First-principles data

r2SCAN+rVV10 predicts that Rb2Te (P63/mmc) has an electron mass (in the ab plane) of 0.24 m_e and an electron mass (along c) of 0.30 m_e.
r2SCAN+rVV10 gives Ba3Ac2UAs6 (C2/m) an electron mass (at 8° from a) of 26 m_e, an electron mass (along b) of 26 m_e and an electron mass (at 8° from the normal to the ab plane) of 35 m_e.
r2SCAN+rVV10 predicts that KHg(CN)2Cl·H2O (Pnma) has an electron mass (along a) of 0.46 m_e and an electron mass (along b) of 0.54 m_e.
r2SCAN meta-GGA predicts that Ho2O2Se (P-3m1) has an electron mass (in the ab plane) of 0.58 m_e and an electron mass (along c) of 0.78 m_e.
r2SCAN meta-GGA gives Sr2SnSe3F2 (Pnma) an electron mass (along a) of 0.61 m_e, an electron mass (along c) of 0.70 m_e and an electron mass (along b) of 0.97 m_e.
r2SCAN+rVV10 predicts that KBaI2Br (Cmcm) has an electron mass (along a) of 0.42 m_e, an electron mass (along b) of 0.85 m_e and an electron mass (along c) of 1.7 m_e.
r2SCAN+rVV10 predicts that tetragonal CsPb2Br5 has an electron mass (in the ab plane) of 0.36 m_e and an electron mass (along c) of 21 m_e.
r2SCAN meta-GGA gives BaAc2H8 (Immm) an electron mass (along a) of 0.69 m_e, an electron mass (along b) of 1.3 m_e and an electron mass (along c) of 2.7 m_e.